DFT results

When sillimanite (Al₂SiO₅) is calculated with DFT-HSE06, the unit cell volume is 332.2 Å³ and the number of formula units Z is 4. When 10H-SiC in No. 156 is calculated with DFT-PBE, the unit cell volume (Z = 10) is 210.0 Å³ and the volume per atom is 10.50 Å³.